Computed values

Electrons in the conduction band of Pb3Ga3Ge2SbO14 in P321 was studied in HSE06 + spin-orbit coupling, where its (PF/τ)_max (300 K) equals 3.0 ×10¹⁰ W/(m K² s), its (PF/τ)_max (600 K) equals 8.2 ×10¹⁰ W/(m K² s) and its (PF/τ)_max (900 K) equals 14 ×10¹⁰ W/(m K² s).
Within r2SCAN + spin-orbit coupling, electrons in La3AgSiS7 in P63 is found to have a (PF/τ)_max (300 K) of 7.1 ×10¹⁰ W/(m K² s), a (PF/τ)_max (600 K) of 12 ×10¹⁰ W/(m K² s) and a (PF/τ)_max (900 K) of 14 ×10¹⁰ W/(m K² s).
Within HSE06, electrons in the conduction band of NaCl-type terbium mononitride is found to have a (PF/τ)_max (300 K) of 8.9 ×10¹⁰ W/(m K² s), a (PF/τ)_max (600 K) of 24 ×10¹⁰ W/(m K² s) and a (PF/τ)_max (900 K) of 43 ×10¹⁰ W/(m K² s).
Electrons in the conduction band of magnesium indium telluride (MgIn2Te4) in I-4 was studied in HSE06 + spin-orbit coupling, where its (PF/τ)_max (300 K, abs(S) ≥ 100 μV/K) equals 2.1 ×10¹⁰ W/(m K² s) and its (PF/τ)_max (600 K, abs(S) ≥ 100 μV/K) equals 31 ×10¹⁰ W/(m K² s).
Electrons in PrBr3 in P63/m was studied in r2SCAN + spin-orbit coupling, where its (PF/τ)_max (300 K, abs(S) ≥ 100 μV/K) equals 4.6 ×10¹⁰ W/(m K² s).
Electrons in the conduction band of BaAgSb in P63/mmc was studied in HSE06 + spin-orbit coupling, where its (PF/τ)_max (600 K, abs(S) ≥ 100 μV/K) equals 34 ×10¹⁰ W/(m K² s).
Free holes in orthorhombic arsenic was studied in HSE06 + spin-orbit coupling, where its (PF/τ)_max (300 K, abs(S) ≥ 100 μV/K) equals 2.8 ×10¹⁰ W/(m K² s) and its (PF/τ)_max (600 K, abs(S) ≥ 100 μV/K) equals 12 ×10¹⁰ W/(m K² s).
Within r2SCAN + spin-orbit coupling, free holes in lead zirconium oxide (PbZrO3) in Imma is found to have a (PF/τ)_max (300 K, abs(S) ≥ 100 μV/K) of 9.0 ×10¹⁰ W/(m K² s).
Within HSE06 + spin-orbit coupling, free holes in niobium dioxide (NbO2) in C2/m is found to have a (PF/τ)_max (300 K) of 10 ×10¹⁰ W/(m K² s), a (PF/τ)_max (600 K) of 17 ×10¹⁰ W/(m K² s) and a (PF/τ)_max (900 K) of 15 ×10¹⁰ W/(m K² s).
Electrons in the conduction band of ordered Ga0.875Al0.125Sb in F-43m was studied in HSE06 + spin-orbit coupling, where its (PF/τ)_max (300 K, abs(S) ≥ 100 μV/K) equals 8.6 ×10¹⁰ W/(m K² s), its (PF/τ)_max (600 K, abs(S) ≥ 100 μV/K) equals 26 ×10¹⁰ W/(m K² s) and its (PF/τ)_max (900 K, abs(S) ≥ 100 μV/K) equals 69 ×10¹⁰ W/(m K² s).
Electrons in the conduction band of zinc hexafluorostannate (ZnSnF6) in R-3 was studied in r2SCAN + spin-orbit coupling, where its (PF/τ)_max (300 K) equals 3.1 ×10¹⁰ W/(m K² s), its (PF/τ)_max (600 K) equals 8.6 ×10¹⁰ W/(m K² s) and its (PF/τ)_max (900 K) equals 15 ×10¹⁰ W/(m K² s).
Holes in SrO2 in C2/c was studied in HSE06 + spin-orbit coupling, where its (PF/τ)_max (300 K) equals 29 ×10¹⁰ W/(m K² s), its (PF/τ)_max (600 K) equals 41 ×10¹⁰ W/(m K² s) and its (PF/τ)_max (900 K) equals 41 ×10¹⁰ W/(m K² s).
Electrons in AgMnO4 in P21/c was studied in HSE06 + spin-orbit coupling, where its (PF/τ)_max (300 K) equals 13 ×10¹⁰ W/(m K² s), its (PF/τ)_max (600 K) equals 20 ×10¹⁰ W/(m K² s) and its (PF/τ)_max (900 K) equals 22 ×10¹⁰ W/(m K² s).
Free holes in ordered Ba0.5Sr0.5AgP in P-3m1 was studied in r2SCAN + spin-orbit coupling (remark: The undoped crystal's own electrons and holes change the coefficient by 10 μV/K or more up to 10¹⁹ per cm³ at 600 K and up to 10¹⁹ at 900 K, and the second set's often at heavier doping and lower temperature too. Those values hang on the gap, and on giving electrons and holes the same relaxation time. r2SCAN usually makes a gap too narrow. HSE06 gives these bands a gap of 0.72 eV), where its (PF/τ)_max (300 K) equals 5.3 ×10¹⁰ W/(m K² s), its (PF/τ)_max (600 K) equals 14 ×10¹⁰ W/(m K² s) and its (PF/τ)_max (900 K) equals 24 ×10¹⁰ W/(m K² s).
Within r2SCAN + spin-orbit coupling, electrons in SrTeO4 in Pbcn is found to have a (PF/τ)_max (300 K) of 3.0 ×10¹⁰ W/(m K² s), a (PF/τ)_max (600 K) of 8.2 ×10¹⁰ W/(m K² s) and a (PF/τ)_max (900 K) of 14 ×10¹⁰ W/(m K² s).
Within r2SCAN + spin-orbit coupling, holes in GaV3O9 in C2/c (remark: The holes are so heavy that they may hop rather than move in bands, which the calculation assumes) is found to have a (PF/τ)_max (300 K) of 8.3 ×10¹⁰ W/(m K² s), a (PF/τ)_max (600 K) of 9.1 ×10¹⁰ W/(m K² s) and a (PF/τ)_max (900 K) of 9.6 ×10¹⁰ W/(m K² s).
Holes in AgInZrS4 in Imma was studied in r2SCAN + spin-orbit coupling (remark: The undoped crystal's own electrons and holes change the coefficient by 10 μV/K or more up to 10¹⁸ per cm³ at 900 K, and the second set's often at heavier doping and lower temperature too. Those values hang on the gap, and on giving electrons and holes the same relaxation time. r2SCAN usually makes a gap too narrow. HSE06 gives these bands a gap of 1.45 eV), where its (PF/τ)_max (300 K) equals 25 ×10¹⁰ W/(m K² s), its (PF/τ)_max (600 K) equals 46 ×10¹⁰ W/(m K² s) and its (PF/τ)_max (900 K) equals 58 ×10¹⁰ W/(m K² s).